Calculated properties

crystal	space group	method	result
La2IrSi3	#69	r2SCAN+rVV10	conventional cell volume (48 atoms) 1037 Å³
tetragonal diiron boride	#140	PET-OMat-S (machine-learned potential)	cell volume V 108.3 Å³; number of atoms in the cell 12
AgPb	Pm-3m	DFT (PBE)	volume of the unit cell 48.91 Å³; number of atoms in the cell 2
ScAs3S6	#160	rVV10	volume of the conventional unit cell (hexagonal axes, 30 atoms) 638.4 Å³; volume per atom 21.28 Å³
delta-tungsten mononitride	-	DFT (PBE)	volume of the conventional unit cell 20.80 Å³; number of formula units Z 1
ScZr2In	#123	r2SCAN meta-GGA	volume of the unit cell (4 atoms) 89.84 Å³
WTi3O8	#8	r2SCAN meta-GGA	unit-cell volume 274.4 Å³; number of formula units Z 2
AlCu	#11	r2SCAN meta-GGA	unit cell volume (Z = 2) 53.17 Å³
KYSiSe3S	#4	DFT (PBEsol)	volume of the conventional unit cell (14 atoms) 369.0 Å³; volume per atom 26.36 Å³
MgRuO3	#148	DFT (PBEsol)	unit cell volume (hexagonal axes) 307.5 Å³; number of atoms in the cell 30
Na3Ba7Pt2	#65	r2SCAN meta-GGA	volume of the conventional unit cell 1220 Å³; number of formula units Z 2
BaFe2O4 (barium monoferrite)	#5	r2SCAN+U	cell volume V (28 atoms) 460.3 Å³; volume per atom 16.44 Å³
Bi2Sb2TeSe5	#6	PBE+D3(BJ)	cell volume V 281.4 Å³; number of formula units Z 1
Si5P4H10	#1	r2SCAN meta-GGA	unit cell volume (19 atoms) 341.4 Å³
CrGa	#63	DFT (PBEsol)	unit cell volume (Z = 4) 102.7 Å³
SnSe (tin(II) selenide)	#216	r2SCAN meta-GGA	volume of the unit cell 304.0 Å³; number of atoms in the cell 8
SrGa2 (strontium digallide)	#191	r2SCAN meta-GGA	cell volume V 77.07 Å³; number of atoms in the cell 3; volume per atom 25.69 Å³
Sc3Ru2Zn	#123	DFT (PBEsol)	cell volume (Z = 1) 99.85 Å³
ZrIrSi2	#31	DFT (PBE)	cell volume V 125.2 Å³; number of atoms in the cell 8
LiSc2Ga	#225	r2SCAN meta-GGA	volume of the unit cell (Z = 4) 305.8 Å³
pyrite-type OsS2	Pa-3	DFT (PBEsol)	unit-cell volume (Z = 4) 176.4 Å³; volume per atom 14.70 Å³
TlAl2CAs	#99	DFT (PBEsol)	cell volume V 100.8 Å³; number of formula units Z 1
MgCd2CoO4	#8	SevenNet-l3i5 (machine-learned potential)	unit cell volume 234.7 Å³; number of formula units Z 2
Fe3Si	Fm-3m	revTPSS	conventional cell volume (Z = 4) 169.1 Å³; volume per atom 10.57 Å³
Hf2CSe MAX phase	-	SCAN	cell volume V (8 atoms) 124.5 Å³; volume per atom 15.56 Å³
Ga6Al2As7Sb	Cm	PET-OMAD-S (machine-learned potential)	volume of the unit cell 750.5 Å³; number of formula units Z 2; volume per atom 23.45 Å³
AgCu2TaS4	P-42m	r2SCAN meta-GGA	cell volume 183.4 Å³; number of atoms in the cell 8
Mg3Ga2Te4O18	P321	r2SCAN meta-GGA	unit cell volume 302.1 Å³; number of formula units Z 1
IrPtNi6Si8	Pm	MACE-MPA-0 (machine-learned potential)	unit-cell volume (Z = 1) 205.5 Å³
Ruddlesden–Popper Sr3Ti2O7	I4/mmm	MACE-MPA-0 (machine-learned potential)	cell volume (24 atoms) 318.7 Å³
C16H12ClN3S	P-1	r2SCAN+rVV10	unit cell volume 689.0 Å³; number of formula units Z 2
YMgAl4	#216	HSE06 hybrid DFT	conventional cell volume (24 atoms) 471.3 Å³; volume per atom 19.64 Å³